We ran DFT (r2SCAN) on KSb₂(PO₄)(SO₄)₂ (space group P-1, no. 2) and found that its electron effective mass m* is 1.70 m_e. We ran HSE06 with spin–orbit coupling on mobile holes (h⁺) in BaTi₂O₅ (space group Pnma, no. 62) (remark: The holes are so heavy that they may hop rather than move in bands, which the calculation assumes) and found that its absolute Seebeck coefficient S(T = 600 K) at doping level N = 1e+18 cm⁻³ is 808 μV/K, its absolute Seebeck coefficient S(T = 600 K) at doping level N = 1e+19 cm⁻³ is 610 μV/K, its absolute Seebeck coefficient S(T = 600 K) at doping level N = 1e+20 cm⁻³ is 411 μV/K and its absolute Seebeck coefficient S(T = 600 K) at doping level N = 1e+21 cm⁻³ is 210 μV/K. We ran DFT (r2SCAN) on BeMg4Se5 (space group I-4) and found that its calculated energy gap is 3.46 eV. We ran DFT (r2SCAN) on NaCa₂IO₆ (space group P2₁/c, no. 14) (at 300 K) and found that its κL ∥ a (within one 100 nm grain) is 2.2 W/(m·K), its b-axis κph within one 100 nm crystallite is 2.2 W/(m·K) and its lattice thermal conductivity κL of an individual 100 nm crystallite along the c axis is 1.9 W/(m·K). We ran r2SCAN+rVV10 on bilayer InOCl and found that its work of separation is 0.205 J/m2, its shear stiffness is 17.9 GPa/nm and its interlayer distance between facing atomic planes is 2.492 angstrom. When LaCuZnGe₂ (space group I-4m2, no. 119) is calculated with BEEF-vdW, the density of states within about 0.2 eV of the Fermi energy is 0.474 states/eV per atom. We ran DFT (r2SCAN) on CaAgAuAl2 (space group Imm2) and found that its bare intraband plasma frequency ħω_p is 6.31 eV, its smallest eigenvalue of the unscreened plasma frequency tensor is 5.47 eV, its lowest plasmon excitation energy is 11.39 eV, its plasmonic FOM (−Re ε/Im ε) at 633 nm is 0.92, its solar energy absorption of an opaque layer is 30 % and its visible light transmission (VLT) through a 10 nm film is 34 %. When rhombohedral LaMnO₃ is calculated with r2SCAN+U, the hyperbolic bandwidth is 0.00 eV and the average interband dielectric loss factor ε″ over the 800–2500 nm band is 3.9. We ran hybrid DFT (HSE06) on the (001) surface plane of K₂HgCl₄·H₂O (space group Pbam, no. 55) (terminated by 2 H over 2 Cl, from the bulk band edges) and found that its conduction band minimum below the vacuum level is 3.48 eV. We ran PET-OMAD-S (machine-learned potential) on CaScSe2 (space group P4/mmm) and found that its ΔEf is -1.79 eV per atom. When MoIr₅Ga₄ (space group P4/mmm, no. 123) is calculated with DFT (r2SCAN), the ΔEf is -0.40 eV per atom. We ran DFT (r2SCAN) on Ga₂AlN₃ (space group Imm2, no. 44) and found that its average QTAIM atomic volume of Ga is 9.2 Å3, its average QTAIM atomic volume of Al is 3.8 Å3 and its average QTAIM atomic volume of N is 14.7 Å3.